DFT results

Ca1 Ga1 Rh2 Y1 [#44] by DFT (r2SCAN) -> elastic constant C44 21.1 GPa, elastic constant C55 35.0 GPa, elastic constant C66 49.4 GPa
SrAgAsO4 [Cmcm] by DFT (r2SCAN) -> elastic constant C44 14.9 GPa, elastic constant C55 37.9 GPa, elastic constant C66 11.6 GPa
Ir4 La3 Mg7 [#12] by DFT (r2SCAN) -> elastic constant C44 41.8 GPa, elastic constant C55 25.7 GPa, elastic constant C66 32.3 GPa, elastic constant C15 -2.0 GPa, elastic constant C25 2.2 GPa, elastic constant C35 -3.1 GPa
InTiF4 [C2/c] by r²SCAN+U -> elastic constant C46 -3.8 GPa
La2Rh5B4 [Fmmm] by DFT (r2SCAN) -> elastic constant C11 366 GPa, elastic constant C12 113 GPa, elastic constant C13 104 GPa, elastic constant C22 276 GPa, elastic constant C23 134 GPa, elastic constant C33 342 GPa
Ga1 Rh2 V1 [#139] by DFT (r2SCAN) -> elastic constant C11 298 GPa, elastic constant C12 191 GPa, elastic constant C13 188 GPa, elastic constant C33 327 GPa, elastic constant C44 102 GPa, elastic constant C66 156 GPa
Be1 Mg1 Se2 [#8] by DFT (r2SCAN) -> elastic constant C11 113 GPa, elastic constant C12 27.9 GPa, elastic constant C13 46.0 GPa, elastic constant C22 106 GPa, elastic constant C23 42.4 GPa, elastic constant C33 109 GPa
AgCoRuF6 [P-31c] by r²SCAN+U -> elastic constant C11 94.9 GPa, elastic constant C12 62.2 GPa, elastic constant C13 46.9 GPa, elastic constant C33 50.2 GPa, elastic constant C44 16.5 GPa, elastic constant C15 3.1 GPa
Ba1 Mn1 S4 Y1 [#2] by DFT (r2SCAN) -> elastic constant C24 13.1 GPa, elastic constant C25 1.1 GPa, elastic constant C26 -1.1 GPa, elastic constant C34 -0.3 GPa, elastic constant C35 -0.3 GPa, elastic constant C36 -0.7 GPa
Ga3 Mg7 [#12] by DFT (r2SCAN) -> elastic constant C11 72.2 GPa, elastic constant C12 37.8 GPa, elastic constant C13 36.2 GPa, elastic constant C22 86.6 GPa, elastic constant C23 25.1 GPa, elastic constant C33 69.8 GPa
Au8 Ga2 Mg1 [#2] by DFT (r2SCAN) -> elastic constant C24 1.2 GPa, elastic constant C25 0.2 GPa, elastic constant C26 13.8 GPa, elastic constant C34 -6.0 GPa, elastic constant C35 -9.1 GPa, elastic constant C36 4.0 GPa
Ba3Zr2O6 [I4/mmm] by DFT (r2SCAN) -> elastic constant C11 241 GPa, elastic constant C12 69.9 GPa, elastic constant C13 48.7 GPa, elastic constant C33 127 GPa, elastic constant C44 48.1 GPa, elastic constant C66 71.4 GPa
Ho3 La1 S6 [#11] by DFT (r2SCAN) -> elastic constant C11 129 GPa, elastic constant C12 39.6 GPa, elastic constant C13 55.9 GPa, elastic constant C22 135 GPa, elastic constant C23 53.8 GPa, elastic constant C33 139 GPa
Sc2AgSe [Cmcm] by DFT (r2SCAN) -> elastic constant C44 43.3 GPa, elastic constant C55 67.5 GPa, elastic constant C66 27.0 GPa